compound & symmetry & functional & remark & magnetic moment per formula unit [μB] \\
\hline
IrLa$_{2}$I & P6$_{3}$/mmc & r2SCAN+rVV10 & - & 0.00 \\
BaAg$_{2}$Pb$_{2}$ & I4/mmm & r2SCAN & - & 0.00 \\
VNbSe$_{4}$ & P2$_{1}$/c & HSE06 & another spin order may be lower & 2.00 \\
Co$_{2}$Pt$_{3}$ & Fmmm & HSE06 & another spin order may be lower & 5.38 \\
YCuCoGe$_{2}$ & I-4m2 & MGGAC & - & 1.69 \\
Pb3CuGe5O14 & C2/c & r2SCAN & the magnetic order is undecided & 1.00 \\
FeGeN$_{2}$ & P6$_{3}$/mmc & HSE06 & another spin order may be lower & 2.14 \\
TiW17Se36 & P-6m2 & HSE06+D3 & the magnetic order is undecided & 1.33 \\
YFe$_{2}$GeSi & I4mm & PBEsol & - & 0.35 \\
Gd$_{2}$Rh$_{5}$B$_{4}$ & Fmmm & r2SCAN & - & 14.61 \\
WCo$_{5}$PtAl & Amm2 & SOGGA & another spin order may be lower & 3.27 \\
rock-salt NbC & Fm-3m & LAK & - & 0.00 \\
Zn$_{3}$In$_{2}$Se$_{6}$ & R3 & r2SCAN & - & 0.00 \\
V3HfCN3 & P4/mmm & rVV10 & doubtful & 0.04 \\
NiTe3 & P-3m1 & r2SCAN+rVV10 & - & 0.00 \\
SrPdCu & Pnma & r2SCAN & - & 0.00 \\
BaB2O4 & R-3 & r2SCAN & - & 0.00 \\
Ba2Sn2TeS3 & P1 & r2SCAN & - & 0.00 \\
NbNi$_{4}$ & Imma & r2SCAN & - & 0.00 \\
VO$_{2}$ & P6$_{3}$mc & HSE06+D3(BJ) & another spin order may be lower & 1.00 \\
IrWO5 & Amm2 & r2SCAN & - & 0.00 \\
Bi$_{2}$Ti$_{2}$O$_{7}$ & P3$_{2}$ & r2SCANh & - & 0.00 \\
LiCr$_{2}$F$_{6}$ & P4$_{2}$/mnm & r2SCAN & - & 7.00 \\
Sr2Cd3Ga & Cm & r2SCAN & - & 0.00 \\
K$_{2}$AgLuCl$_{6}$ & Fm-3m & HSE06 & - & 0.00 \\
Ga$_{2}$Ge$_{2}$O$_{7}$ & P2$_{1}$/c & r2SCANh & - & 0.00 \\
SrYO$_{2}$Cl & Cmcm & r2SCAN+rVV10 & - & 0.00 \\
HfTaMo$_{2}$ & Fm-3m & PBE & - & 0.00 \\
VTcCl$_{6}$ & P2/m & r2SCAN+U+rVV10 & - & 0.00 \\
Rh4Co2In2BC & I4/mmm & r2SCAN & another spin order may be lower & 2.45 \\
Sr2RuBO6 & Fm-3m & HSE06 & not the ground state & 3.0 \\
Li$_{2}$BaSnTe$_{4}$ & I-42m & HSE06 & - & 0.00 \\